r²SCAN gives Ag6ZnAl [P4/mmm] a calculated bandgap energy of 0.00 eV.

r²SCAN+U predicts that CrO$_{3}$W [P2$_{1}$/c, no. 14] (T = 300 K) has a median free path of the heat carriers of 61 nm, a median velocity of the phonons responsible for heat conduction of 3.0 km/s and a median phonon lifetime (heat-carrying modes) of 17 ps.

r²SCAN+rVV10 with HSE06 band edges predicts that P$\bar{3}$1m CaSb$_{2}$O$_{6}$(10$\bar{1}$2) with a P6$_{3}$mc GaN(11$\bar{2}$0) overlayer has a VBO (film relative to the substrate) of 2.82 eV and a CBO (film relative to the substrate) of 1.21 eV.

r²SCAN+rVV10 predicts that KInSiSe2S [C2/m] has a ⟨q$_{Bader}$⟩(K) of 0.83 e, a ⟨q$_{Bader}$⟩(In) of 0.60 e, a ⟨q$_{Bader}$⟩(Si) of 2.43 e, a ⟨q$_{Bader}$⟩(Se) of -1.22 e and a ⟨q$_{Bader}$⟩(S) of -1.43 e.

r²SCAN predicts that AuO$_{6}$SbTe [P$\bar{3}$1c, no. 163] has an electronic density of states N(E$_{F}$) with SO coupling of 0.17 per eV per atom.

r²SCAN+SOC predicts that holes in CaS3O10 [P21/c] (remark: The holes are so heavy that they may hop rather than move in bands, which the calculation assumes) has a Seebeck coefficient α for a doping density of 1e+18/cm³ at 900 K of 786 uV/K, a Seebeck coefficient α for a doping density of 1e+19/cm³ at 900 K of 588 uV/K, a Seebeck coefficient α for a doping density of 1e+20/cm³ at 900 K of 389 uV/K and a Seebeck coefficient α for a doping density of 1e+21/cm³ at 900 K of 189 uV/K.

r²SCAN with HSE06 band edges gives a missing S atom in S$_{2}$Sc$_{2}$Se [Immm, no. 71] (remark: further charges may be stable) a ZPL position for hole capture by a center of charge +1 of 1.55 eV, an E$_{rel}$ (h⁺ capture at q = +1) of 0.52 eV, an average vibrational quantum for hole capture by a center of charge +1 of 30 meV, a Huang–Rhys factor S (lower bound, hole capture, q = +1) of 17.4, a classical hole capture barrier from the configuration coordinate diagram (initial charge +1) of 0.51 eV and a peak emission energy E$_{em}$ for hole capture at charge +1 (if radiative) of 1.03 eV.

r²SCAN+rVV10 gives the (001) facet of Ag$_{2}$CuTe$_{4}$V [P$\bar{4}$2m, no. 111] (outermost layer half a layer of Cu, subsurface 2 Te, from the bulk band edges) a surface electron affinity χ of 3.84 eV.